Q: What does r²SCAN give for NbPt$_{4}$Zn$_{3}$ (P4/mmm)?
A: The intensity reflection coefficient at 450 nm is 54 %, the intensity reflection coefficient at 550 nm is 61 %, the intensity reflection coefficient at 633 nm is 61 % and the intensity reflection coefficient at 650 nm is 62 %.

Task: estimate the r²SCAN result for DyRu4B4 (I41/acd).
Answer: intensity reflection coefficient at 450 nm 52 %, intensity reflection coefficient at 550 nm 56 %, intensity reflection coefficient at 633 nm 57 % and intensity reflection coefficient at 650 nm 57 %

Q: What does r²SCAN give for LaMg$_{6}$Ge$_{2}$ (P4/mmm)?
A: The intensity reflection coefficient at 450 nm is 68 %, the intensity reflection coefficient at 550 nm is 68 %, the intensity reflection coefficient at 633 nm is 67 % and the intensity reflection coefficient at 650 nm is 66 %.

Q: What does r²SCAN give for TaNiIrGa (I$\bar{4}$m2)?
A: The intensity reflection coefficient at 450 nm is 52 %, the intensity reflection coefficient at 550 nm is 57 %, the intensity reflection coefficient at 633 nm is 57 % and the intensity reflection coefficient at 650 nm is 56 %.

Task: estimate the r²SCAN result for LiAcPt$_{2}$Ge$_{2}$ (P$\bar{3}$m1).
Answer: intensity reflection coefficient at 450 nm 38 %, intensity reflection coefficient at 550 nm 53 %, intensity reflection coefficient at 633 nm 59 % and intensity reflection coefficient at 650 nm 59 %

Q: What does r²SCAN give for ditantalum silicide (Ta$_{2}$Si) (Pnma)?
A: The intensity reflection coefficient at 450 nm is 50 %, the intensity reflection coefficient at 550 nm is 53 %, the intensity reflection coefficient at 633 nm is 54 % and the intensity reflection coefficient at 650 nm is 54 %.

Task: estimate the r²SCAN result for YPdIn (Pnma).
Answer: intensity reflection coefficient at 450 nm 49 %, intensity reflection coefficient at 550 nm 53 %, intensity reflection coefficient at 633 nm 58 % and intensity reflection coefficient at 650 nm 57 %

Q: What does r²SCAN give for Ba$_{2}$RhPtIn$_{6}$ (Immm)?
A: The intensity reflection coefficient at 450 nm is 56 %, the intensity reflection coefficient at 550 nm is 59 %, the intensity reflection coefficient at 633 nm is 58 % and the intensity reflection coefficient at 650 nm is 58 %.

Task: estimate the r²SCAN+rVV10 result for BaPtAuSb$_{2}$ (P2$_{1}$/m).
Answer: intensity reflection coefficient at 450 nm 46 %, intensity reflection coefficient at 550 nm 43 %, intensity reflection coefficient at 633 nm 42 % and intensity reflection coefficient at 650 nm 44 %

Task: estimate the r²SCAN result for SrPt$_{2}$Sb$_{2}$ (P4/nmm).
Answer: intensity reflection coefficient at 450 nm 36 %, intensity reflection coefficient at 550 nm 51 %, intensity reflection coefficient at 633 nm 52 % and intensity reflection coefficient at 650 nm 52 %

Q: What does r²SCAN give for Sc6BiAs2Se3 (C2/m)?
A: The intensity reflection coefficient at 450 nm is 35 %, the intensity reflection coefficient at 550 nm is 32 %, the intensity reflection coefficient at 633 nm is 31 % and the intensity reflection coefficient at 650 nm is 31 %.

Q: What does r²SCAN give for CrRh2Ir5 (I4/mmm)?
A: The intensity reflection coefficient at 450 nm is 71 %, the intensity reflection coefficient at 550 nm is 73 %, the intensity reflection coefficient at 633 nm is 74 % and the intensity reflection coefficient at 650 nm is 74 %.